First-principles data

[PET-MAD-S 1.6 (machine-learned potential)] Nb3N (R-3c): volume = 15.0 Å³ per atom